DFT results

Formula & Space group & System & Theory & Remark & Result \\
\hline
MgCd2Se3 & Imm2 & - & perturbation theory (r²SCAN) & - & electronic permittivity, as AMSET was given it 5.5 \\
La4Pt3Ag & Pmm2 & - & r²SCAN & - & permittivity at 633 nm (ε1) 0.41; permittivity at 633 nm (ε2) 10 \\
Al7BN8 & Cm & Be_B defect & HSE & further charges may be stable & emission width at 300 K (electron capture at charge 0) 0.71 eV \\
CsNaPaCl6 & P-31c & - & r²SCAN+rVV10 & - & formation energy -2.3 eV per atom \\
ScMoGaGe3 & C2 & (130) surface plane & r²SCAN & - & surface energy 1.2 J/m² \\
MnZr4Se8 & C2/m & - & r²SCAN & - & nearest neighbours (Mn–Se) 2.67 Å; nearest neighbours (Zr–Se) 2.67 Å \\
Li3Tl3CrBr8 & C2/m & - & r²SCAN+U+rVV10 & - & electron mass (along b) 1.5 m_e; electron mass (along c) 2.3 m_e; electron mass (normal to the bc plane) 22 m_e \\
Li3BO3 & P21/c & O vacancy, site 4e at 0.47 0.14 0.4, in the growth that favours it most & r²SCAN with HSE06 band edges & - & formation energy with Fermi level at valence band top (charge +2) -4.59 eV; formation energy with Fermi level at valence band top (charge +1) -1.81 eV; formation energy with Fermi level at valence band top (charge 0) 1.61 eV; formation energy with Fermi level at valence band top (charge -1) 8.23 eV; formation energy with Fermi level at valence band top (charge -2) 15.14 eV \\